DFT results

According to r2SCAN+rVV10 with HSE06 band edges, a C-on-O substitution in CdI2-type NiO2 (remark: further charges may be stable) has a zero phonon line (hole capture at charge -1) of 1.80 eV, a relaxation energy (hole capture at charge -1) of 0.21 eV, a mean phonon energy (hole capture at charge -1) of 62 meV, a lower bound on the Huang Rhys factor (hole capture at charge -1) of 3.3, a classical barrier to nonradiative capture (hole capture at charge -1) of 3.11 eV and an emission peak if radiative (hole capture at charge -1) of 1.60 eV.
According to HSE06, a N-on-O substitution in hexagonal BaSi4O9 in P-6c2 (6k position, fractional coordinates 0.4, 0.26, 0.25) has a zero phonon line (electron capture at charge 0) of 4.19 eV, a relaxation energy (electron capture at charge 0) of 1.45 eV, a mean phonon energy (electron capture at charge 0) of 88 meV, a lower bound on the Huang Rhys factor (electron capture at charge 0) of 16.5, a classical barrier to nonradiative capture (electron capture at charge 0) of 1.30 eV and an emission peak if radiative (electron capture at charge 0) of 2.75 eV.
According to r2SCAN with HSE06 band edges, a Cl-on-O substitution in monoclinic Bi2Sr2O5 in P21/m (4f site at (0.19, 0.51, 0.93)) has a zero phonon line (hole capture at charge 0) of 2.62 eV, a relaxation energy (hole capture at charge 0) of 0.91 eV, a mean phonon energy (hole capture at charge 0) of 40 meV, a classical barrier to nonradiative capture (hole capture at charge 0) of 0.80 eV, an emission peak if radiative (hole capture at charge 0) of 1.71 eV and an emission width at 300 K (hole capture at charge 0) of 0.56 eV.
At the r2SCAN with HSE06 band edges level, Zr on Sm's site in SmBO3 in P-1 (site 2i at 0.44 0.22 0.81) shows a zero phonon line (hole capture at charge 0) of 4.99 eV, a mean phonon energy (hole capture at charge 0) of 81 meV and an emission peak if radiative (hole capture at charge 0) of 3.87 eV.
According to r2SCAN with HSE06 band edges, Al on Ge's site in Na4GeO4 in P-1 (remark: further charges may be stable) has a zero phonon line (electron capture at charge 0) of 2.06 eV, a relaxation energy (electron capture at charge 0) of 1.10 eV, a mean phonon energy (electron capture at charge 0) of 57 meV, a lower bound on the Huang Rhys factor (electron capture at charge 0) of 19.2, a classical barrier to nonradiative capture (electron capture at charge 0) of 0.21 eV and an emission peak if radiative (electron capture at charge 0) of 0.96 eV.
At the r2SCAN with HSE06 band edges level, a vacancy on the Mg sublattice in trigonal Mg2SrN2 in P-3m1 shows a zero phonon line (electron capture at charge -1) of 1.96 eV, a relaxation energy (electron capture at charge -1) of 0.56 eV, a mean phonon energy (electron capture at charge -1) of 47 meV, a lower bound on the Huang Rhys factor (electron capture at charge -1) of 11.8, a classical barrier to nonradiative capture (electron capture at charge -1) of 0.88 eV and an emission peak if radiative (electron capture at charge -1) of 1.40 eV.
At the r2SCAN with HSE06 band edges level, Y vacancy in YSc2N3 in P-3m1 shows a zero phonon line (hole capture at charge +2) of 0.53 eV, a relaxation energy (hole capture at charge +2) of 0.98 eV, a mean phonon energy (hole capture at charge +2) of 34 meV, a lower bound on the Huang Rhys factor (hole capture at charge +2) of 28.7 and a classical barrier to nonradiative capture (hole capture at charge +2) of 0.05 eV.
According to r2SCAN+rVV10 with HSE06 band edges, the S self-interstitial in trigonal ordered MgTe0.5S0.5 in P3m1 (remark: further charges may be stable) has a zero phonon line (hole capture at charge -1) of 1.31 eV, a relaxation energy (hole capture at charge -1) of 1.22 eV, a mean phonon energy (hole capture at charge -1) of 14 meV, a lower bound on the Huang Rhys factor (hole capture at charge -1) of 86.1 and a classical barrier to nonradiative capture (hole capture at charge -1) of 0.00 eV.